Simulation summary

According to r2SCAN with HSE06 band edges, Cu on the Zn site in copper zinc silicon selenide (Pmn21, no. 31) has a (0/-) CTL above the VBM of 0.07 eV and a (0/-) CTL below the CBM of 1.60 eV.

According to DFT-r2SCAN, a F–Zr defect pair (F_O–Zr_Hf) in o-hafnium oxide (Pca21, no. 29) (remark: some electrons of F_O–Zr_Hf(-3) may be the host's own) has a (0/3-) CTL above the VBM of 4.55 eV.